Computed values

## LaGe (#11)
PET-MAD-S 1.6 (machine-learned potential) results
unit-cell volume: 106.9 Å³
number of formula units Z: 2
volume per atom: 26.72 Å³

## PtGe (#186)
PBEsol results
unit-cell volume (4 atoms): 66.75 Å³
volume per atom: 16.69 Å³

## Nb3Zn (Pm-3n)
r²SCAN results
unit cell volume: 136.6 Å³
number of atoms in the cell: 8

## SbTe$_3$ (#166)
rev-vdW-DF2 results
unit cell volume (hexagonal axes, Z = 6): 784.3 Å³

## Cu$_2$S$_2$O$_7$ (#15)
r²SCAN results
volume of the conventional unit cell: 595.3 Å³
number of atoms in the cell: 44
volume per atom: 13.53 Å³

## Mg2Ni3P (R-3m)
r²SCAN results
volume of the unit cell (hexagonal axes, 18 atoms): 226.8 Å³
volume per atom: 12.60 Å³

## Hg$_4$Cd$_4$Te$_7$Se (#156)
PBEsol results
volume of the unit cell: 539.2 Å³
number of formula units Z: 1

## AuPbSnI$_7$ (#1)
PBEsol results
cell volume V (Z = 1): 373.1 Å³

## BN (F-43m)
PBEsol results
unit cell volume: 46.95 Å³
number of formula units Z: 4

## rynersonite (Ta$_2$CaO$_6$)
RPBE results
unit-cell volume (Z = 4): 473.0 Å³
volume per atom: 13.14 Å³

## Pb$_3$SeTe$_2$ (#164)
PBEsol results
unit cell volume: 190.0 Å³
number of atoms in the cell: 6

## Pd2CuSn4 (C2/m)
MACE-MPA-0 (machine-learned potential) results
volume of the unit cell: 299.6 Å³
number of formula units Z: 2
volume per atom: 21.40 Å³